N12-SX gives Cu3AuS2 [R32] (+1.5% uniaxial strain along [0001]) a calculated smallest direct gap of 2.222 eV.
HSE06 predicts that Mg2S3TeZn2 [Amm2] (-3.6% uniaxial strain along [010], other dimensions held) has a calculated smallest direct gap of 2.131 eV, an energy relative to the unstrained cell of 9.925 meV/atom and a uniaxial stress, positive in tension of -3.823 GPa.
HISS predicts that sphalerite (zinc sulphide) (+1% uniaxial strain along [001]) has a calculated smallest direct gap of 3.890 eV. Experiment gives unstrained ZnS (β, F-43m) a band gap of 3.6 eV (0 K).
DD-r2SCANH predicts that O8SSeTe2 [Cm] (+2% biaxial strain in the (010) plane) has a calculated smallest direct gap of 5.378 eV.
PBE0+SOC predicts that ordered CaSe0.5Te0.5 [P-6m2] has a calculated smallest direct gap of 3.830 eV.
PBE0-1/3 gives OTe5W3 [Cm] a calculated smallest direct gap of 2.416 eV.
TASK predicts that CsCl3 [R-3m] has a calculated smallest direct gap of 3.497 eV.
HSE06 gives CuS7SnY3 [P63] (+1% biaxial strain in the (0001) plane) a calculated smallest direct gap of 2.646 eV.
HSE06+D3 gives C3H4I2O2 [P21/c] (at 1 GPa) a calculated smallest direct gap of 3.792 eV.
r2SCAN gives a (11-20)-oriented surface of As4Ga4HgS [R3m] (4.0 Å film) (remark: doubtful: the cells may differ in a second way, such as a distortion that only some of them made, so their differences needn't come from the stated change) a calculated smallest direct gap of 1.927 eV.
GW (G₀W₀@r2SCAN) gives LiNaTe [P4/nmm] a calculated smallest direct gap of 3.854 eV.
r2SCAN gives a sheet of Cl2NbSe2 a calculated smallest direct gap of 1.394 eV.
MN12-SX gives Cs2Li4O6U [P-3m1] a calculated smallest direct gap of 4.570 eV.
mBJ gives AlB2N3 [P3m1] (-0.5% uniaxial strain along [11-20]) a calculated smallest direct gap of 5.649 eV.
WC gives rosiaite (lead metaantimonate) a calculated smallest direct gap of 2.160 eV.
rev-vdW-DF2 predicts that bismuthinite (Bi2S3) [Pnma] has a calculated smallest direct gap of 1.277 eV. In the lab, Bi2S3 (Pnma) shows a smallest direct gap of 1.7 eV (electrodeposited film).
HSE06 predicts that GeLi2Se4Th [P2/m] has a calculated smallest direct gap of 1.906 eV.
HSE06 gives RuSbTe [P21/c] (on the lattice of RuAsTe) a calculated smallest direct gap of 1.693 eV. In experiments on unstrained RuSbTe (P21/c), the band gap is 0.5 eV (thermal gap, from data above 500 K, resistivity vs temperature).
DD-PBE0 gives CaZn2P2 [P-3m1] a calculated smallest direct gap of 1.649 eV.
GW (G₀W₀@r2SCAN) predicts that ordered In0.75Ga0.25Se [R3m] (+3% biaxial strain in the (0001) plane, other dimensions held) has a calculated smallest direct gap of 0.753 eV.
HSE06 predicts that MgPb3SnTe5 [R3m] has a calculated smallest direct gap of 0.901 eV.
GW (G₀W₀@r2SCAN) gives stannite-type silver zinc tin sulfide (+0.5% biaxial strain in the (001) plane) a calculated smallest direct gap of 1.338 eV.
HISS gives GeSb4Se7 [P-3m1] (+4.5% shear strain between [1-100] and [0001]) a calculated smallest direct gap of 0.475 eV.
HSE06 predicts that ordered ZnSe0.2Te0.8 [Cm] has a calculated smallest direct gap of 2.116 eV.